The (001) facet of monoclinic YbTi8O6 (C2/m, no. 12) was studied in r2SCAN, where its specific surface energy equals 1.15 J/m2.
The (01-18) surface of MgCdS2 (R3m) was studied in r2SCAN, where its specific surface energy equals 0.56 J/m2.
The (001) surface of TmVO3 (Pnma) was studied in r2SCAN, where its specific surface energy equals 1.76 J/m2.
Within r2SCAN+U, the (11-1) facet of monoclinic GaCrO3 (C2/c, no. 15) is found to have a specific surface energy of 1.41 J/m2.
Within LDA, the (01-12) facet of rhombohedral Ca2Al7 (R-3m, no. 166) is found to have a specific surface energy of 0.99 J/m2.
The (001) facet of monoclinic TiSnF8 (P2_1, no. 4) was studied in r2SCAN+U+rVV10, where its specific surface energy equals 0.11 J/m2.
Within r2SCAN+rVV10, the (110) facet of monoclinic Li2In2GeSe6 (Cc, no. 9) (remark: perhaps lowered by a distortion) is found to have a specific surface energy of 0.43 J/m2.
The (001) facet of orthorhombic Sr2HfS4 (Pbam, no. 55) was studied in r2SCAN+rVV10, where its specific surface energy equals 0.75 J/m2.
The (110) facet of orthorhombic FeB2 (Pnma, no. 62) (B termination above FeB) was studied in r2SCAN, where its specific surface energy equals 2.97 J/m2.
The (0001) surface of CaMg2Bi2 (P-3m1) (ending in half a plane of Ca over Bi) was studied in r2SCAN+rVV10, where its specific surface energy equals 0.80 J/m2.
Within r2SCAN, the (010) facet of orthorhombic IrPdB (Fdd2, no. 43) (B termination above IrPd) is found to have a specific surface energy of 2.00 J/m2.
The (100) facet of cubic Nb6OsPd (Pm-3, no. 200) was studied in r2SCAN, where its specific surface energy equals 2.62 J/m2.